{"compound": "Co3Ti2Ge", "space_group": "P63/mmc", "method": "r²SCAN", "B [GPa]": 168}
{"compound": "α-VIr", "space_group": "Cmmm", "method": "r²SCAN", "B [GPa]": 276}
{"compound": "tetragonal WO3", "space_group": "P4/ncc", "method": "r²SCAN", "B [GPa]": 76.2, "lab value": "WO3 (P21/c): bulk modulus 27 GPa"}
{"compound": "ordered PtTe0.5Se1.5", "space_group": "C2/m", "method": "r2SCAN+rVV10", "B [GPa]": 24.8}
{"compound": "ordered Ba0.625Sr0.375", "space_group": "Cmmm", "method": "r²SCAN", "B [GPa]": 10.0}
{"compound": "layered perovskite Ti2Ca3O7", "method": "r²SCAN", "B [GPa]": 155}
{"compound": "C6H2Ag2N2O4", "space_group": "P43", "method": "r2SCAN+rVV10", "B [GPa]": 33.8}